DFT results

CsNaTiO₃ (Cmcm) by PBEsol → volume of the unit cell (Z = 4) 373.5 Å³
B1 YSe by AM05 → unit cell volume 184.5 Å³, number of formula units Z 4, volume per atom 23.07 Å³
Bi₃SbO₇ (Cmcm) by r²SCAN → volume of the conventional unit cell 645.0 Å³, number of atoms in the cell 44
PbSbO₂I (Cmmm) by vdW-DF-cx → unit cell volume (20 atoms) 428.8 Å³
Cu₂HgSiSe₃S (Cm) by HSE06 → cell volume 351.0 Å³, number of formula units Z 2, volume per atom 21.94 Å³
Ba₄CdIn (P4/mmm) by r²SCAN → conventional cell volume 288.0 Å³, number of atoms in the cell 6
NiTa2O6 (P42/mnm) by r²SCAN → unit-cell volume (Z = 2) 203.0 Å³
SrAl₂HfO₆ (R32) by MACE-MPA-0+D3(BJ) (machine-learned potential) → volume of the conventional unit cell (hexagonal axes, Z = 3) 308.3 Å³
pyrite-type MgSe₂ (Pa3̄) by rSCAN → cell volume V (12 atoms) 271.0 Å³
Zn2AlPS2 (P3m1) by r²SCAN+rVV10 → cell volume (Z = 1) 118.3 Å³, volume per atom 19.71 Å³
Cs₂AgScCl₆ (Fm3̄m) by PBEsol → unit cell volume 1100 Å³, number of formula units Z 4
Ba2YTaO6 (I4/m) by r²SCAN → volume of the unit cell 301.8 Å³, number of atoms in the cell 20
Zr₆Ti₄AgAu (I4/mmm) by HSE06 → cell volume V 485.1 Å³, number of formula units Z 2
CsInSe₂ (C2/c) by PET-OMAD-S (machine-learned potential) → unit cell volume (16 atoms) 582.9 Å³
Ba₄Pd₃Si₅ (Pmm2) by r²SCAN → conventional cell volume 307.0 Å³, number of formula units Z 1
Si₃Sb₄ (P6₃/m) by PET-OMat-S (machine-learned potential) → cell volume 461.5 Å³, number of atoms in the cell 14